Simulation summary

Y8SbAs3Te4 (R-3m); r²SCAN+rVV10; ratio of absorption cross-section to particle volume for a small sphere suspended in water at wavelengths of 400 to 700 nm: 10 μm²/μm³; ratio of absorption cross-section to particle volume for a small sphere suspended in water at wavelengths of 700 to 1350 nm: 16 μm²/μm³